{"compound": "Cd4HgSe5", "space_group": "R3m", "method": "PBEsol0+SOC", "conventional cell volume (hexagonal axes) [Å³]": 835.9, "number of atoms in the cell": 30, "volume per atom [Å³]": 27.86}
{"compound": "rhombohedral Ca4As2HBr", "space_group": "R-3m, rhombohedral", "method": "PBEsol", "conventional cell volume (hexagonal axes, Z = 3) [Å³]": 588.7}
{"compound": "monoclinic Ba2GdWO6", "space_group": "C2/m, monoclinic", "method": "r²SCAN+U", "conventional cell volume (20 atoms) [Å³]": 304.6}
{"compound": "Y2HfP3", "space_group": "I4/mmm", "method": "r2SCAN", "conventional cell volume (Z = 2) [Å³]": 251.2}
{"compound": "monoclinic V5B4S4", "space_group": "Pm, monoclinic", "method": "PBE", "conventional cell volume [Å³]": 153.4, "number of formula units Z": 1}
{"compound": "Ta3Sb", "space_group": "Pm-3m", "method": "PET-OMat-S (machine-learned potential)", "conventional cell volume (Z = 1) [Å³]": 75.06}
{"compound": "Hf3Ni2Ga", "space_group": "P4/mmm", "method": "HSE06", "conventional cell volume (Z = 1) [Å³]": 100.6, "volume per atom [Å³]": 16.77}
{"compound": "tetragonal Cr2Pd2Pt", "space_group": "I4/mmm, tetragonal", "method": "r2SCAN", "conventional cell volume (Z = 2) [Å³]": 144.6, "volume per atom [Å³]": 14.46}
{"compound": "triclinic C8H8N18O8", "space_group": "P-1, triclinic", "method": "rVV10", "conventional cell volume [Å³]": 424.1, "number of formula units Z": 1}
{"compound": "CaCu2Sn", "space_group": "R-3m", "method": "r²SCAN+rVV10", "conventional cell volume (hexagonal axes, 12 atoms) [Å³]": 244.1}
{"compound": "tetragonal LiAl2SbTe2", "space_group": "I-4m2, tetragonal", "method": "HSE06+D3", "conventional cell volume (12 atoms) [Å³]": 335.5, "volume per atom [Å³]": 27.96}
{"compound": "rhombohedral Ti2CSi", "space_group": "R-3m, rhombohedral", "method": "RPBE", "conventional cell volume (hexagonal axes) [Å³]": 161.1, "number of formula units Z": 3}
{"compound": "CsPbVSe4", "space_group": "Pnma", "method": "r²SCAN+rVV10", "conventional cell volume [Å³]": 894.9, "number of atoms in the cell": 28, "volume per atom [Å³]": 31.96}
{"compound": "Tm2GaTe", "space_group": "Cmcm", "method": "r2SCAN", "conventional cell volume [Å³]": 402.1, "number of formula units Z": 4}
{"compound": "tetragonal AuAg2In", "space_group": "I-4m2, tetragonal", "method": "PET-OMat-S (machine-learned potential)", "conventional cell volume (8 atoms) [Å³]": 151.3}
{"compound": "tetragonal HfTaC2", "space_group": "P4/mmm, tetragonal", "method": "WC", "conventional cell volume (4 atoms) [Å³]": 46.25}